DFT results

As2 Be2 Ca1 (space group P-3m1, No. 164) was studied in diffusion Monte Carlo on cohesion (with LDA's fixed nodes), where its atomisation energy per atom calculated with diffusion QMC equals 3.58 eV per atom.

Within diffusion Monte Carlo on cohesion (with LDA's fixed nodes), anti-K2NiF4-type Ca4P2O is found to have an atomisation energy per atom calculated with diffusion QMC of 4.25 eV per atom.